compound & space group & theory & remark & total magnetic moment per formula unit [μB] \\
\hline
RbCaBr3 & Pm-3m & r2SCAN+rVV10 & - & 0.00 \\
cubic Mn$_{8}$N & No. 225 & GGA-PBEsol & doubtful & 0.31 \\
triclinic SnPb$_{8}$Ge$_{7}$F$_{48}$ & No. 2 & PBE0 & - & 0.00 \\
MgPdSn & P63mc & GGA-PBEsol & - & 0.00 \\
FeVO2(OH)2 & Fdd2 & HSE06 & - & 0.00 \\
tetragonal Ga$_{2}$ZnIr$_{3}$ & No. 123 & r²SCAN & - & 0.00 \\
NiAs-type CrSb & - & WC & other calculations of this phase find no net moment & 2.81 \\
monoclinic IrSnS & No. 14 & GGA-PBEsol & - & 0.00 \\
perovskite NiKF$_{3}$ & No. 221 & PBE0 & - & 0.00 \\
SnCsI$_{2}$Br perovskite & No. 123 & r2SCAN+rVV10 & - & 0.00 \\
rhombohedral PoCO$_{3}$ & No. 160 & rev-vdW-DF2 & - & 0.00 \\
triclinic Co$_{2}$BiSrO$_{6}$ & No. 1 & r²SCAN & - & 5.0 \\
Mg4Rh7P6 & Im-3m & r²SCAN & - & 0.00 \\
RbNaTe5 & Cm & r²SCAN & - & 0.00 \\
tetragonal Pt$_{8}$Ru & No. 129 & r²SCAN & - & 0.00 \\
tetragonal SiS$_{2}$ & No. 129 & r²SCAN & - & 0.00 \\